First-principles data

[r²SCAN+U] Re₂CoBa₄O₁₂ [No. 166], T = 600 K: lattice thermal conductivity = 1.8 W/(m K), isotopically pure lattice thermal conductivity = 1.8 W/(m K), lattice thermal conductivity in 100 nm grains = 1.6 W/(m K), lattice thermal diffusivity = 0.64 mm²/s, isochoric heat capacity = 2.81 MJ/(m³ K), heat capacity weighted anharmonic linewidth percent of frequency = 4.9
[r²SCAN] Mg6HfS8 [Fm-3m], at 600 K: lattice thermal conductivity = 1.9 W/(m K), isotopically pure lattice thermal conductivity = 1.9 W/(m K), lattice thermal conductivity in 100 nm grains = 1.7 W/(m K), lattice thermal diffusivity = 0.89 mm²/s, isochoric heat capacity = 2.14 MJ/(m³ K), heat capacity weighted anharmonic linewidth percent of frequency = 5.4
[r²SCAN+U] NiMg₅O₆ [No. 12], T = 600 K: lattice thermal conductivity = 12 W/(m K), isotopically pure lattice thermal conductivity = 13 W/(m K), lattice thermal conductivity in 100 nm grains = 8.3 W/(m K), lattice thermal diffusivity = 3.0 mm²/s, isochoric heat capacity = 4.14 MJ/(m³ K), heat capacity weighted anharmonic linewidth percent of frequency = 2.2
[r²SCAN+U] MnBaB₂O₅ [No. 14], T = 600 K: lattice thermal conductivity (a) = 1.5 W/(m K), lattice thermal conductivity (b) = 1.5 W/(m K), lattice thermal conductivity (c) = 1.3 W/(m K)
[r²SCAN+U] CrVO4-type ferric orthophosphate, T = 300 K: lattice thermal conductivity (a) = 11 W/(m K), lattice thermal conductivity (b) = 8.7 W/(m K), lattice thermal conductivity (c) = 7.1 W/(m K)
[r²SCAN] SrGeF [No. 166], T = 300 K: lattice thermal conductivity (a) = 6.9 W/(m K), lattice thermal conductivity (b) = 6.9 W/(m K), lattice thermal conductivity (c) = 6.3 W/(m K)
[r²SCAN+U] MoTaMg₂O₆ [No. 146], T = 600 K: lattice thermal conductivity (a) = 4.2 W/(m K), lattice thermal conductivity (b) = 4.2 W/(m K), lattice thermal conductivity (c) = 4.3 W/(m K)
[r²SCAN] Pd₃TlO₄ [No. 225], T = 600 K: lattice thermal conductivity = 5.2 W/(m K), isotopically pure lattice thermal conductivity = 5.5 W/(m K), lattice thermal conductivity in 100 nm grains = 4.3 W/(m K), lattice thermal diffusivity = 1.9 mm²/s, isochoric heat capacity = 2.77 MJ/(m³ K), heat capacity weighted anharmonic linewidth percent of frequency = 2.6
[r²SCAN] Ta₃B₄ [No. 71], T = 600 K (remark: metallic, and in good metals electrons carry most of the heat; by r2SCAN, their part is 76 W/(m K) at 300 K; the lattice part leaves out scattering by electrons, so may be too high): lattice thermal conductivity = 20 W/(m K), isotopically pure lattice thermal conductivity = 20 W/(m K), lattice thermal conductivity in 100 nm grains = 13 W/(m K), lattice thermal diffusivity = 5.5 mm²/s, isochoric heat capacity = 3.63 MJ/(m³ K), heat capacity weighted anharmonic linewidth percent of frequency = 1.4
[r²SCAN] Ru₂EuBa₃O₉ [No. 194], T = 300 K: lattice thermal conductivity = 1.1 W/(m K), isotopically pure lattice thermal conductivity = 1.2 W/(m K), lattice thermal conductivity in 100 nm grains = 1.1 W/(m K), lattice thermal diffusivity = 0.50 mm²/s, isochoric heat capacity = 2.31 MJ/(m³ K), heat capacity weighted anharmonic linewidth percent of frequency = 4.2
[r²SCAN+U] Co₂CaF₆ [No. 162], T = 300 K: lattice thermal conductivity (a) = 6.7 W/(m K), lattice thermal conductivity (b) = 6.7 W/(m K), lattice thermal conductivity (c) = 4.8 W/(m K)
[r²SCAN+U] Zn2Mn(PO4)2 [P21/c], at 600 K: lattice thermal conductivity (a) = 1.4 W/(m K), lattice thermal conductivity (b) = 1.1 W/(m K), lattice thermal conductivity (c) = 1.3 W/(m K)